Computed values

| crystal | symmetry | method | σ_abs/V for a small spherical nanoparticle in water at λ = 400–700 nm [μm²/μm³] | σ_abs/V for a small spherical nanoparticle in water at λ = 700–1350 nm [μm²/μm³] |
|---|---|---|---|---|
| orthorhombic Cu2OSe | Cmcm, No. 63 | r2SCAN meta-GGA | 32 | 7.7 |
| Ca2NiZn7 | P-4m2 | r2SCAN meta-GGA | 21 | 2.8 |
| BaRuIrB2 | I-4m2 | r2SCAN meta-GGA | 13 | 8.0 |
| rhombohedral Ga2BaSb2 | R-3m, No. 166 | r2SCAN+rVV10 | 9.0 | 1.7 |
| tetragonal Ga6Y | P4/nbm, No. 125 | r2SCAN meta-GGA | 7.8 | 2.5 |
| orthorhombic W2Nb3B6 | Cmmm, No. 65 | r2SCAN meta-GGA | 16 | 4.1 |
| tetragonal Pt4Sr2LiGe3 | P-4m2, No. 115 | r2SCAN meta-GGA | 25 | 7.9 |
| monoclinic PtPb2SrO6 | P21/c, No. 14 | r2SCAN meta-GGA | 9.8 | 11 |